Computed values

compound & space group & functional & result \\
\hline
In5AuAlN7 & R3m & PET-OMAD-S (machine-learned potential) & volume of the unit cell (hexagonal axes) 501.2 Å³; number of atoms in the cell 42 \\
Pd8Se & P-62m & r²SCAN & volume of the unit cell (9 atoms) 138.2 Å³ \\
Co3NiCu2 & C2/m & DFT-LDA & volume of the unit cell 123.5 Å³; number of formula units Z 2; volume per atom 10.29 Å³ \\
BeSiAs2 & R3m & SevenNet-l3i5 (machine-learned potential) & volume of the unit cell (hexagonal axes) 233.8 Å³; number of atoms in the cell 12 \\
Ta4Pt5Sn4Ge & I-4 & r²SCAN & volume of the unit cell 589.4 Å³; number of atoms in the cell 28 \\
NaAgCdSnO4 & I-4 & SevenNet-l3i5 (machine-learned potential) & volume of the unit cell (Z = 2) 268.4 Å³ \\
SrAl2P2 & P63/mmc & r²SCAN & volume of the unit cell 227.7 Å³; number of atoms in the cell 10; volume per atom 22.77 Å³ \\
RbOH·2H2O & I4mm & GGA-PBEsol & volume of the unit cell (Z = 2) 172.3 Å³ \\